We ran r²SCAN on MgPd<sub>2</sub>Al<sub>5</sub> in Immm and found that its elastic constant (C11) is 93.1 GPa, its elastic constant (C12) is 76.1 GPa, its elastic constant (C13) is 99.2 GPa, its elastic constant (C22) is 171 GPa, its elastic constant (C23) is 72.4 GPa and its elastic constant (C33) is 111 GPa. When olivine-type calcium thiosilicate is calculated with r²SCAN, the elastic constant (C11) is 56.5 GPa, the elastic constant (C12) is 35.3 GPa, the elastic constant (C13) is 31.2 GPa, the elastic constant (C22) is 70.0 GPa, the elastic constant (C23) is 34.4 GPa and the elastic constant (C33) is 93.3 GPa. When CaCu3Ga2Ru2O12 in C2/m is calculated with r²SCAN, the elastic constant (C46) is -2.3 GPa. We ran r²SCAN on RbMgBO<sub>3</sub> in P2<sub>1</sub>3 and found that its elastic constant (C11) is 92.9 GPa, its elastic constant (C12) is 46.4 GPa and its elastic constant (C44) is 30.5 GPa. We ran r2SCAN+rVV10 on Pr<sub>6</sub>CoBr<sub>10</sub> in P-1 and found that its elastic constant (C11) is 44.3 GPa, its elastic constant (C12) is 6.2 GPa, its elastic constant (C13) is 11.6 GPa, its elastic constant (C22) is 43.9 GPa, its elastic constant (C23) is 6.1 GPa and its elastic constant (C33) is 41.1 GPa. When CaPd3P in P4/nmm is calculated with r²SCAN, the elastic constant (C11) is 170 GPa, the elastic constant (C12) is 62.5 GPa, the elastic constant (C13) is 105 GPa, the elastic constant (C33) is 191 GPa, the elastic constant (C44) is 37.9 GPa and the elastic constant (C66) is 51.0 GPa. When Ba2V3HP6O22 in P-1 is calculated with r2SCAN+U, the elastic constant (C44) is 49.8 GPa, the elastic constant (C55) is 35.7 GPa, the elastic constant (C66) is 48.0 GPa, the elastic constant (C14) is -0.3 GPa, the elastic constant (C15) is -15.3 GPa and the elastic constant (C16) is -3.6 GPa. When Ba<sub>3</sub>In<sub>2</sub>Sn<sub>9</sub> in Immm is calculated with r²SCAN (remark: elastically unstable), the elastic constant (C44) is 11.4 GPa, the elastic constant (C55) is 9.5 GPa and the elastic constant (C66) is -2.0 GPa. When FeRh<sub>4</sub>Zn<sub>2</sub>Ge in P4/mmm is calculated with r²SCAN, the elastic constant (C11) is 348 GPa, the elastic constant (C12) is 131 GPa, the elastic constant (C13) is 159 GPa, the elastic constant (C33) is 319 GPa, the elastic constant (C44) is 107 GPa and the elastic constant (C66) is 78.4 GPa. We ran r²SCAN on Rh<sub>4</sub>ZnAl<sub>3</sub> in Pmmm and found that its elastic constant (C44) is 99.9 GPa, its elastic constant (C55) is 120 GPa and its elastic constant (C66) is 120 GPa. When Hf<sub>2</sub>ON<sub>2</sub> in P2<sub>1</sub>/m is calculated with r²SCAN, the elastic constant (C46) is 14.3 GPa. We ran r²SCAN on Ag<sub>4</sub>GeP<sub>10</sub> in R3m and found that its elastic constant (C11) is 126 GPa, its elastic constant (C12) is 51.7 GPa, its elastic constant (C13) is 33.0 GPa, its elastic constant (C33) is 132 GPa, its elastic constant (C44) is 30.6 GPa and its elastic constant (C14) is 12.3 GPa. When ScRuAuZn in Pmmm is calculated with r²SCAN, the elastic constant (C11) is 198 GPa, the elastic constant (C12) is 137 GPa, the elastic constant (C13) is 131 GPa, the elastic constant (C22) is 208 GPa, the elastic constant (C23) is 107 GPa and the elastic constant (C33) is 227 GPa. When ordered HfSb<sub>0.25</sub>As<sub>0.5</sub>P<sub>0.25</sub> in P-6m2 is calculated with r²SCAN, the elastic constant (C11) is 189 GPa, the elastic constant (C12) is 90.7 GPa, the elastic constant (C13) is 103 GPa, the elastic constant (C33) is 216 GPa and the elastic constant (C44) is 119 GPa. We ran r²SCAN on Ti<sub>3</sub>NbIn<sub>2</sub> in Cmmm and found that its elastic constant (C44) is 78.5 GPa, its elastic constant (C55) is 79.2 GPa and its elastic constant (C66) is 25.5 GPa. We ran r²SCAN on HfZr<sub>2</sub>Se<sub>4</sub> in C2/m and found that its elastic constant (C11) is 128 GPa, its elastic constant (C12) is 49.9 GPa, its elastic constant (C13) is 51.3 GPa, its elastic constant (C22) is 141 GPa, its elastic constant (C23) is 56.5 GPa and its elastic constant (C33) is 140 GPa.